Formula, Space group, Functional, Remark, Result
tetragonal ordered Al0.75Ga0.25Te, I422, PET-MAD-S 1.6 (machine-learned potential), -, conventional cell volume (16 atoms) 461.0 Å³
cubic Hf1 La3 O1, Pm-3m, r2SCAN+rVV10, -, conventional cell volume (Z = 1) 129.3 Å³
trigonal C1 N3 Nb2 Ta2, P3m1, PET-OMat-S (machine-learned potential), -, conventional cell volume (Z = 1) 87.50 Å³
rhombohedral Ca1 Hf7 O16 Sr1, R3, DFT (r2SCAN), -, conventional cell volume (hexagonal axes) 927.0 Å³; number of atoms in the cell 75
BaSr2S3, P-3m1, DFT (r2SCAN), -, conventional cell volume 176.4 Å³; number of formula units Z 1
monoclinic H3 Li1 O2, C2/m, r2SCAN+D3(BJ), -, conventional cell volume 171.5 Å³; number of formula units Z 4
rhombohedral Co1 Mo1, R-3m, DFT-PBEsol, not the ground state, conventional cell volume (hexagonal axes) 77.04 Å³; number of formula units Z 3
monoclinic Ge1 O6 Pd1 Sb1, C2/c, DFT (r2SCAN), -, conventional cell volume 391.7 Å³; number of atoms in the cell 36; volume per atom 10.88 Å³